Within EAM (force field), Fe4Ni (R-3m) is found to have a cell volume per atom of 12 Å³ per atom. Within HSE06, Li2RuBr6 (P-31m) is found to have a calculated min. direct gap of 1.50 eV. Within r2SCAN, Mg2AuIn8 (P4/mmm) is found to have an electric field gradient (EFG) Vzz at magnesium nuclei of 0.33 ×10²¹ V/m², an asymmetry parameter of the electric field gradient at Mg of 0.00, a modulus of the magnesium nuclear quadrupole coupling e²Qq/h of 1.61 MHz and a highest nuclear quadrupole resonance frequency of magnesium of 0.482 MHz. BaCaBO3F (P-6) was studied in SevenNet-l3i5 (machine-learned potential), where its frequency of the lowest Γ-point optical mode (negative values denote imaginary frequencies) equals 94.13 cm^-1. pyrite-type NiF2 was studied in r2SCAN, where its calculated Eg equals 3.0 eV. In the lab, NiF2 (P42/mnm) shows a band gap of 9.0 eV. Within r2SCAN, Al3BC3 (P6_3/mmc) is found to have a VB1–VB2 splitting of 0.00 eV. Within r2SCAN, Mg2NiIr3Sn4 (P-4m2) is found to have a ρ × λ (worst axis) of 30.5 ×10⁻¹⁶ Ω m². Within r2SCAN+rVV10, Cu16Cd7InCmSn7Te24S8 (P1) is found to have a calculated Eg of 0.2 eV. olivine-type NaTmGeO4 was studied in r2SCAN, where its shear modulus μ equals 53.8 GPa, its Young's modulus E equals 137 GPa, its Poisson's ratio equals 0.28, its crystal density equals 5.83 g/cm3, its bulk modulus B equals 103 GPa and its elastic anisotropy index Aᵁ equals 0.03. a (010)-oriented Ba3Mg2As4 surface (C2/m) (4.5-Å-thick slab) was studied in PBEsol, where its VBM depth below vacuum equals 2.8 eV. Within r2SCAN, YZn3 (Pnma) is found to have a SC gap of 0.050 meV, a London length λL of 63 nm, a coherence length in the superconducting state of 1500 nm, a renormalized Sommerfeld coefficient γ0(1 + λep) of 5.5 mJ/(K² mol of formula units), a Fermi-level density of states g(EF) summed over spin of 0.41 per eV per atom and a plasma energy ħω_p of 3.8 eV. Within r2SCAN, LiYPt2Ga2 (P-3m1) is found to have a density of states at the Fermi level with spin-orbit coupling of 0.41 per eV per atom.